Simulation summary

[r2SCAN] Ti2Ge (I4/mmm): energy above hull = 24 meV/atom, cohesive energy = 5.06 eV/atom, states at Fermi level = 0.68 per eV per atom, unenhanced Sommerfeld coefficient = 4.80 mJ/(mol K²), density = 5.72 g/cm³
[r2SCAN] Sr3In9Ge2 (Immm): energy above hull = 72 meV/atom, cohesive energy = 2.84 eV/atom, states at Fermi level = 0.33 per eV per atom, unenhanced Sommerfeld coefficient = 11.1 mJ/(mol K²), density = 6.24 g/cm³
[r²SCAN+rVV10] Ba5Sb2O2 (P4/mmm): isochoric heat capacity (50 K) = 117.9 J/(mol K), isochoric heat capacity (100 K) = 173.7 J/(mol K), isochoric heat capacity (200 K) = 207.0 J/(mol K), isochoric heat capacity (298 K) = 216.0 J/(mol K), isochoric heat capacity (600 K) = 222.3 J/(mol K), isochoric heat capacity (1000 K) = 224.1 J/(mol K)
[PBEsol+DMFT] ZrNi2Al (P6_3/mmc): electronic heat capacity coefficient γ = 8.024 mJ/(mol K²) [experiment: ZrNi2Al (Heusler, Fm-3m): Sommerfeld coefficient 13.668 mJ/(mol K²)]
[r2SCAN] Ni2In in which zinc replaces 1 of 8 indium atoms (remark: it fails the test of stability): volume change on forming from the elements = -10.79 %, heat of formation = -0.0481 eV/atom, energy above competing phases = 0.1028 eV/atom
[r2SCAN] Pd5Cu2Te (I4/mmm): energy above hull = 57 meV/atom, cohesive energy = 3.96 eV/atom, states at Fermi level = 0.34 per eV per atom, unenhanced Sommerfeld coefficient = 6.48 mJ/(mol K²), density = 10.91 g/cm³, formation energy with spin-orbit coupling = -0.137 eV/atom
[r2SCAN] NaCaPt2P2 (Pmc2_1): energy above hull = 16 meV/atom, cohesive energy = 4.54 eV/atom, states at Fermi level = 0.32 per eV per atom, unenhanced Sommerfeld coefficient = 4.56 mJ/(mol K²), density = 7.27 g/cm³, formation energy with spin-orbit coupling = -0.974 eV/atom
[r²SCAN+rVV10] Zn3MnCr8Te16 (R3m): energy above hull = 0.0 meV/atom, cohesive energy = 3.29 eV/atom, states at Fermi level = 0.03 per eV per atom, unenhanced Sommerfeld coefficient = 2.0 mJ/(mol K²), density = 6.11 g/cm³, formation energy with spin-orbit coupling = -0.475 eV/atom